DFT results

With r2SCAN+D3(BJ), we obtain for GaAs in P42/mnm a volume of the conventional unit cell (Z = 4) of 189.3 Å³.